Computed values

formula  space group  theory  result
antifluorite sodium selenide  -  BEEF-vdW  unit cell volume (12 atoms) 324.6 Å³
Nb3CAs  Cmcm, No. 63  r²SCAN+SOC  unit cell volume (Z = 4) 297.0 Å³; volume per atom 14.85 Å³